Calculated properties

r2SCAN meta-GGA predicts that Ag<sub>4</sub>In<sub>3</sub>Sn<sub>2</sub> (C2/m, No. 12) has an interband ε2 (3 eV) of 8.1 and an interband ε2 (5 eV) of 2.8. r2SCAN meta-GGA gives a-Ge<sub>39</sub>Se<sub>53</sub>S<sub>8</sub> (remark: a learned potential made the glass) a static dielectric constant of 12.472. r2SCAN meta-GGA predicts that the Zr<sub>5</sub>Te(201) surface (C2/m, No. 12) has a work function of 3.41 eV. HSE06+SOC predicts that n-type conduction in Na<sub>3</sub>Ca<sub>2</sub>TaO<sub>6</sub> (Fddd, No. 70) has a highest power factor over relaxation time (with a coefficient of at least 100 microvolt per K, 300 K) of 8.0 ×10¹⁰ W/(m K² s). HSE06 hybrid DFT predicts that triclinic C₄H₆CdClN₃O₃S (P1̄) has a calculated layer band gap of 5.65 eV. r2SCAN meta-GGA predicts that Zr2IrZn (P21/m) has a width of hyperbolic range of 0.00 eV and a mean interband ε2 from 800 to 2500 nm of 40. r²SCAN+DMFT at 600 K with U = 6.9 eV, J = 0.88 eV and a fixed double counting, paramagnetic gives V<sub>6</sub>IrSi (Pm-3, No. 200) (u: 6.9, j: 0.88, double counting: fixed, bands: r2scan, kelvin: 600) a paramagnet's gap by DMFT of 0.0 eV, a mass enhancement by DMFT of 1.40, an electronic heat capacity coefficient γ by DMFT, per formula unit of 25.9 mJ/(mol K²), a paramagnet's largest lasting local moment along one axis by DMFT of 0.28 μB and a largest instantaneous local moment along one axis by DMFT of 2.02 μB. r2SCAN meta-GGA predicts that La<sub>3</sub>Pd<sub>2</sub>Cu<sub>4</sub> (C2/m, No. 12) has a nearest neighbours (Cu–Cu) of 2.41 Å, a nearest neighbours (Pd–Cu) of 2.56 Å, a nearest neighbours (La–Pd) of 3.13 Å and a nearest neighbours (La–Cu) of 3.14 Å. r2SCAN meta-GGA predicts that VRh<sub>4</sub>Pt<sub>2</sub> (C2/m, No. 12) has a unscreened plasma energy of free electrons of 4.06 eV, a least unscreened plasma energy over polarisations of 3.57 eV, a plasmonic quality −ε1/ε2 at 633 nm of 0.75, a sunlight absorbed by an opaque piece of 22 %, a daylight through a 10 nm film of 9 % and a width of hyperbolic range of 0.00 eV. r2SCAN meta-GGA gives Ca<sub>2</sub>Zr<sub>3</sub>O<sub>8</sub> (C2/m, No. 12) a depth of the self-trapped hole's level of 2.16 eV, a hole self-trapping energy of 0.78 eV and a depth of the level of a hole self-trapped on O of 2.16 eV. r²SCAN+U predicts that MgV<sub>2</sub>O<sub>2</sub>(PO<sub>4</sub>)<sub>2</sub> (P1, No. 1) has a bulk modulus of 109 GPa. r2SCAN meta-GGA gives LaYPt<sub>4</sub>In<sub>2</sub> (P-6m2, No. 187) an electrons per atom (filled shells, Pt 5d) of 9.0, a band centre from the Fermi level (filled shells, Pt 5d) of -3.16 eV, an electrons per atom (filled shells, In 5s) of 1.2, a band centre from the Fermi level (filled shells, In 5s) of -6.25 eV, an electrons per atom (filled shells, In 5p) of 2.1 and a band centre from the Fermi level (filled shells, In 5p) of -3.43 eV. r²SCAN+rVV10 with HSE06 band edges predicts that a Ba<sub>3</sub>W<sub>2</sub>O<sub>9</sub>(11-23)/Si(110) heterostructure has a valence offset (film less substrate) of -4.00 eV and a conduction offset (film less substrate) of -0.192 eV. r²SCAN+rVV10 gives amorphous Si81Mg19 oxynitride with 69% N (remark: a learned potential made the glass) a mean Born charge (Mg) of 2.10 e, a mean Born charge (N) of -2.33 e, a mean Born charge (O) of -1.98 e and a mean Born charge (Si) of 3.19 e. r²SCAN+rVV10 gives KNp2Se6 (Immm) a magnetisation of 0.33 T and a spin polarisation at Fermi level of 100 %. r2SCAN meta-GGA predicts that MgFeGe4 (I4/mcm) has an elastic constant (C11) of 186 GPa, an elastic constant (C12) of 2.7 GPa, an elastic constant (C13) of 28.0 GPa, an elastic constant (C33) of 89.3 GPa, an elastic constant (C44) of 54.3 GPa and an elastic constant (C66) of 76.7 GPa. PET-OMat-S (machine-learned potential) gives LaNi2GeN (Cmcm) a bulk modulus of 140 GPa. r²SCAN with HSE06's shift gives a-Si<sub>0.81</sub>Y<sub>0.14</sub>Al<sub>0.05</sub>O<sub>0.655</sub>N<sub>0.833</sub> (remark: a learned potential made the glass) a calculated Tauc gap of 4.653 eV and a refractive index at 633 nm of 1.880. PBEsol+DMFT predicts that Sc<sub>2</sub>TiGa (P4/mmm, No. 123) has a largest lasting moment of a d shell in the paramagnet of 0.314 μB, a largest instantaneous moment of a d shell of 1.709 μB and a mass enhancement of the quasiparticles of 1.139. r²SCAN+U gives EuMn(CO<sub>3</sub>)<sub>2</sub> (R-3, No. 148) an energy above hull of 22 meV/atom and a density of 4.48 g/cm³. r2SCAN meta-GGA predicts that Sr<sub>2</sub>AgZn<sub>4</sub>In<sub>3</sub> (P-4m2, No. 115) has a resistivity times mean free path along worst axis of 20.9 ×10⁻¹⁶ Ω m². GGA-PBEsol gives W<sub>2</sub>IrPt (P4/mmm, No. 123) a formation energy of -0.27 eV per atom. HSE06+SOC gives Ba<sub>3</sub>Bi<sub>2</sub>O<sub>6</sub> (I4/mmm, No. 139) a undoped Seebeck coefficient (a, 600 K) of 384 μV/K and a undoped Seebeck coefficient (a, 900 K) of 273 μV/K. HSE06+SOC predicts that n-type conduction in PtN<sub>2</sub>S<sub>2</sub> (C2/m, No. 12) has a Seebeck coefficient at 300 K (doping 1e+18 per cm³) of -723 μV/K, a Seebeck coefficient at 300 K (doping 1e+19 per cm³) of -524 μV/K, a Seebeck coefficient at 300 K (doping 1e+20 per cm³) of -328 μV/K and a Seebeck coefficient at 300 K (doping 1e+21 per cm³) of -142 μV/K.